Simulation summary

monoclinic Hf₄CoCuAs₂ (space group Pm, No. 6) by DFT (r2SCAN) -> Hf 5d electron count per atom (filled states) 3.2, occupied Hf 5d band centre relative to E_F -2.38 eV, Co 3d electron count per atom (filled states) 7.8, occupied Co 3d band centre relative to E_F -2.10 eV, Cu 3d electron count per atom (filled states) 9.6, occupied Cu 3d band centre relative to E_F -3.90 eV
rhombohedral Nb₂V₃Mo (space group R-3m, No. 166) by DFT (r2SCAN) -> Nb 4d electron count per atom (filled states) 4.2, occupied Nb 4d band centre relative to E_F -1.61 eV, V 3d electron count per atom (filled states) 3.9, occupied V 3d band centre relative to E_F -1.39 eV, Mo 4d electron count per atom (filled states) 5.4, occupied Mo 4d band centre relative to E_F -2.18 eV
monoclinic K₂HfSnTe₄ (space group P2/m, No. 10) by r²SCAN+rVV10 -> Te 5s electron count per atom (filled states) 1.8, centroid of the occupied Te 5s PDOS (E_VBM = 0) -11.39 eV, Te 5p electron count per atom (filled states) 4.7, centroid of the occupied Te 5p PDOS (E_VBM = 0) -2.87 eV
orthorhombic Ni₂O(PO₄) (space group Pnma, No. 62) by r²SCAN+U -> Ni 3d electron count per atom (filled states) 8.1, occupied Ni 3d band centre relative to E_F -3.29 eV, P 3p electron count per atom (filled states) 1.0, occupied P 3p band centre relative to E_F -5.97 eV, O 2p electron count per atom (filled states) 5.1, occupied O 2p band centre relative to E_F -3.76 eV
EuRh3B2 (space group P6/mmm) by DFT (r2SCAN) -> B 2p electron count per atom (filled states) 2.3, occupied B 2p band centre relative to E_F -4.50 eV
monoclinic C₈H₈Cl₂Pt (space group P2₁/c, No. 14) by r²SCAN+rVV10 -> Pt 5d electron count per atom (filled states) 8.3, centroid of the occupied Pt 5d PDOS (E_VBM = 0) -2.68 eV, C 2p electron count per atom (filled states) 3.1, H 1s electron count per atom (filled states) 0.7, centroid of the occupied H 1s PDOS (E_VBM = 0) -5.77 eV, Cl 3p electron count per atom (filled states) 5.5
orthorhombic Cs₂ZnBr₄ (space group Pnma, No. 62) by r²SCAN+rVV10 -> Cs 5p electron count per atom (filled states) 6.0, centroid of the occupied Cs 5p PDOS (E_VBM = 0) -6.61 eV, Zn 3d electron count per atom (filled states) 10, centroid of the occupied Zn 3d PDOS (E_VBM = 0) -5.26 eV, Br 4p electron count per atom (filled states) 5.7, centroid of the occupied Br 4p PDOS (E_VBM = 0) -1.06 eV
orthorhombic Hf₆NbRh₅ (space group Immm, No. 71) by DFT (r2SCAN) -> Hf 5d electron count per atom (filled states) 2.9, occupied Hf 5d band centre relative to E_F -2.89 eV, Nb 4d electron count per atom (filled states) 4.7, occupied Nb 4d band centre relative to E_F -1.51 eV, Rh 4d electron count per atom (filled states) 8.3, occupied Rh 4d band centre relative to E_F -3.40 eV
trigonal Ag₂GaAl₂ (space group P-3m1, No. 164) by DFT (r2SCAN) -> Ag 4d electron count per atom (filled states) 9.8, occupied Ag 4d band centre relative to E_F -5.68 eV, Ga 4s electron count per atom (filled states) 1.3, occupied Ga 4s band centre relative to E_F -5.90 eV, Ga 4p electron count per atom (filled states) 2.2, occupied Ga 4p band centre relative to E_F -4.00 eV
Y4ZnN2S (space group P-6m2) by DFT (r2SCAN) -> S 3p electron count per atom (filled states) 4.7, occupied S 3p band centre relative to E_F -4.60 eV
KCaNpBr6 (space group P-31c) by r²SCAN+U -> K 3p electron count per atom (filled states) 6.0, centroid of the occupied K 3p PDOS (E_VBM = 0) -13.08 eV, Np 6d electron count per atom (filled states) 1.7, Np 5f electron count per atom (filled states) 4.2, centroid of the occupied Np 5f PDOS (E_VBM = 0) -0.30 eV, Br 4p electron count per atom (filled states) 5.5
Zr4VNi4P4 (space group I4/m) by DFT (r2SCAN) -> P 3p electron count per atom (filled states) 3.8, occupied P 3p band centre relative to E_F -4.77 eV
TiPd6Hg (space group P4/mmm) by DFT (r2SCAN) -> Ti 3d electron count per atom (filled states) 2.6, occupied Ti 3d band centre relative to E_F -2.48 eV, Pd 4d electron count per atom (filled states) 9.4, occupied Pd 4d band centre relative to E_F -2.64 eV, Hg 5d electron count per atom (filled states) 9.9, occupied Hg 5d band centre relative to E_F -7.36 eV
monoclinic Ag₂In₄Ga (space group C2/m, No. 12) by DFT (r2SCAN) -> Ga 4s electron count per atom (filled states) 1.2, occupied Ga 4s band centre relative to E_F -6.43 eV, Ga 4p electron count per atom (filled states) 2.3, occupied Ga 4p band centre relative to E_F -3.45 eV
Ca2In2Ga (space group C2/m) by DFT (r2SCAN) -> In 5s electron count per atom (filled states) 1.3, occupied In 5s band centre relative to E_F -5.51 eV, In 5p electron count per atom (filled states) 2.6, occupied In 5p band centre relative to E_F -2.09 eV, Ga 4s electron count per atom (filled states) 1.2, occupied Ga 4s band centre relative to E_F -6.49 eV
monoclinic KFeAuI₅ (space group C2/c, No. 15) by r²SCAN+U+rVV10 -> I 5p electron count per atom (filled states) 5.4, centroid of the occupied I 5p PDOS (E_VBM = 0) -1.67 eV